Calculated properties

We ran PBEsol on Hf3Si3N8 (No. 5) and found that its volume of the unit cell is 322.4 Å³, its number of formula units Z is 2 and its volume per atom is 11.52 Å³.
We ran rSCAN on Mn2SSe (No. 156) (remark: not the ground state) and found that its volume of the unit cell is 96.59 Å³, its number of formula units Z is 1 and its volume per atom is 24.15 Å³.
We ran HSE06 on AuZn5 (No. 189) and found that its volume of the unit cell is 90.31 Å³, its number of formula units Z is 1 and its volume per atom is 15.05 Å³.
We ran r2SCAN on Sr2Pt2In (No. 15) and found that its volume of the unit cell (Z = 4) is 503.8 Å³ and its volume per atom is 25.19 Å³.
When NiW3 (No. 225) is calculated with PBE, the volume of the unit cell (Z = 4) is 241.0 Å³.
When face-centered tetragonal In is calculated with PET-OMat-S (machine-learned potential), the volume of the unit cell is 55.02 Å³ and the number of atoms in the cell is 2.
We ran PBEsol on NbW3 (No. 221) and found that its volume of the unit cell is 65.96 Å³ and its number of formula units Z is 1.
When rock-salt ScN (Fm-3m) is calculated with PBE, the volume of the unit cell (8 atoms) is 91.90 Å³ and the volume per atom is 11.49 Å³.